DFT results

Task: estimate the r²SCAN+rVV10 result for PdGeSeS2 [C2/m] (at 300 K).
Answer: κ-weighted median phonon group velocity for transport along the least conductive direction 0.96 km/s and median τ of heat-carrying phonons along the direction of lowest κ 35 ps

Task: estimate the r²SCAN+SOC result for a neutral Rh interstitial in Ba5Rh2Au [Fmmm] (32-atom cell, from the pure elements) (remark: doubtful: it includes the strain energy of another functional's geometry).
Answer: formation enthalpy 0.3 eV